Within DFT (r2SCAN), orthorhombic YbFe₆Ga₆ (space group Immm) is found to have a formation enthalpy of -0.24 eV per atom. Within DFT (r2SCAN), the (011) surface of CaV4O10 (space group Aem2) (ending in 3 O over 2 O) is found to have a WF of 4.79 eV. tetragonal Li₂CdSnS₄ (space group I4̄2m) (-3% biaxial strain in the (001) plane) was studied in DFT (r2SCAN), where its (001) out-of-plane strain equals 3.895 %. tetragonal Ba₃ZnON₂ (space group P4/mmm) was studied in DFT (r2SCAN), where its E above hull equals 9 meV atom⁻¹, its cohesive energy (E_coh) equals 4.07 eV per atom and its ρ_calc equals 5.60 g/cm3. Within DFT (r2SCAN), monoclinic Zr₅Sb (space group C2/m) is found to have a bare Drude plasma energy of 3.08 eV, a minimum unscreened plasma energy over polarizations of 2.81 eV, a lowest plasmon energy of 16.74 eV, a plasmonic quality factor −ε1/ε2 at 633 nm of 0.15, a solar absorptance αs (opaque) of 40 % and a daylight transmittance of a 10 nm film of 24 %. Within hybrid DFT (HSE06), the (010) facet of orthorhombic BeZnS₂ (space group Pmn2₁) (14.5 Å film) is found to have a surface electron affinity (EA) of 2.71 eV. Within DFT (r2SCAN), tetragonal Hf₅MoIn₂ (space group I4/mmm) is found to have a shortest Hf–Hf distance of 2.95 Å, a nearest-neighbour bond length d(Hf–Mo) of 2.95 Å and a nearest-neighbour bond length d(Hf–In) of 3.06 Å. tetragonal Ba₃SrGa (space group P4₂/mnm) was studied in DFT (r2SCAN), where its average net Bader charge per Ba atom equals 0.53 e, its average net Bader charge per Sr atom equals 0.10 e and its average net Bader charge per Ga atom equals -1.69 e.